{"formula": "cubic Hf4CoAg", "sg": "F-43m", "xc": "DFT-PBEsol", "cell volume V [Å³]": 1800, "number of formula units Z": 16}
{"formula": "orthorhombic TbAcFe2O6", "sg": "Pmc2_1", "xc": "r²SCAN+U", "cell volume V (20 atoms) [Å³]": 242.4}
{"formula": "tetragonal BaSr2SnO", "sg": "P4/mmm", "xc": "DFT-r2SCAN", "volume of the conventional unit cell [Å³]": 146.2, "number of formula units Z": 1, "volume per atom [Å³]": 29.23}
{"formula": "Cu2CdSiSe2S2", "sg": "C2", "xc": "r²SCAN+rVV10", "unit cell volume (Z = 2) [Å³]": 326.2, "volume per atom [Å³]": 20.39}
{"formula": "TaNb3As4O4", "sg": "Cm", "xc": "DFT-r2SCAN", "cell volume V [Å³]": 482.8, "number of atoms in the cell": 24}
{"formula": "tetragonal NiAuCuIn", "sg": "P4_222", "xc": "DFT-PBEsol", "unit-cell volume (16 atoms) [Å³]": 232.5}
{"formula": "cubic Co3InN", "sg": "Pm-3m", "xc": "DFT-PBEsol", "unit cell volume [Å³]": 54.50, "number of atoms in the cell": 5}
{"formula": "monoclinic TaNb3Mo4", "sg": "P2/m", "xc": "r²SCAN+SOC", "unit cell volume [Å³]": 133.3, "number of formula units Z": 1}
{"formula": "tetragonal Rb2K2OI2", "sg": "I4/mmm", "xc": "r²SCAN+rVV10", "conventional cell volume (14 atoms) [Å³]": 502.0}
{"formula": "N2O6I2", "sg": "C2", "xc": "r²SCAN+D4", "conventional cell volume [Å³]": 415.4, "number of formula units Z": 2, "volume per atom [Å³]": 20.77}
{"formula": "hexagonal HfZrNi4Al2", "sg": "P-6m2", "xc": "DFT-r2SCAN", "unit-cell volume (8 atoms) [Å³]": 114.7, "volume per atom [Å³]": 14.34}
{"formula": "monoclinic SrYAgS3", "sg": "C2/m", "xc": "r²SCAN+rVV10", "conventional cell volume (Z = 4) [Å³]": 551.0}
{"formula": "SrPt2GeAl", "sg": "I-4m2", "xc": "MS0", "unit cell volume (10 atoms) [Å³]": 196.8}
{"formula": "Pb4ZnS2Se3", "sg": "R-3m", "xc": "DFT-HSE06", "volume of the conventional unit cell (hexagonal axes) [Å³]": 779.4, "number of atoms in the cell": 30}
{"formula": "rhombohedral Zr2NbB6", "sg": "R-3m", "xc": "DFT-r2SCAN", "conventional cell volume (hexagonal axes, Z = 3) [Å³]": 267.5}
{"formula": "tetragonal MoRh2Zn", "sg": "P4/mmm", "xc": "DFT (LDA)", "volume of the unit cell (Z = 1) [Å³]": 53.99, "volume per atom [Å³]": 13.50}
{"formula": "rhombohedral NaOsF6", "sg": "R-3m", "xc": "SevenNet-l3i5 (machine-learned potential)", "volume of the conventional unit cell (hexagonal axes) [Å³]": 345.6, "number of atoms in the cell": 24}
{"formula": "tetragonal BaCoPdSb2", "sg": "P4/nmm", "xc": "DFT-r2SCAN", "cell volume V (Z = 2) [Å³]": 240.8}
{"formula": "Pd4Au3Al", "sg": "Fmmm", "xc": "PET-OMat-S (machine-learned potential)", "cell volume [Å³]": 514.3, "number of formula units Z": 4, "volume per atom [Å³]": 16.07}
{"formula": "CoNi2", "sg": "Pnma", "xc": "DFT-r2SCAN", "volume of the unit cell (Z = 4) [Å³]": 127.1}
{"formula": "orthorhombic Ta3Co5", "sg": "Cmmm", "xc": "DFT-PBEsol", "unit cell volume [Å³]": 203.7, "number of atoms in the cell": 16}
{"formula": "rhombohedral CsScSSe", "sg": "R3m", "xc": "DFT-PBEsol", "unit cell volume (hexagonal axes) [Å³]": 318.1, "number of atoms in the cell": 12}
{"formula": "triclinic Ti13Ni2", "sg": "P-1", "xc": "DFT-r2SCAN", "conventional cell volume (15 atoms) [Å³]": 242.6}
{"formula": "cubic Mg3HgTe4", "sg": "P-43m", "xc": "r²SCAN+rVV10", "cell volume [Å³]": 269.4, "number of formula units Z": 1}